With OFR2, we obtain for FeNi7B4 (Cmm2, #35) a D(E) averaged from about 0.4 eV below to about 0.4 eV above EF of 0.683 states/eV per atom, a near-EF spin polarization of -13.37 % and a largest local magnetic moment (spin contribution) of 1.983 μ_B.
With DFT-r2SCAN, we obtain for LaRh3Bi (Imma, #74) a worst-axis ρ0λ of 24.7 ×10⁻¹⁶ Ω m².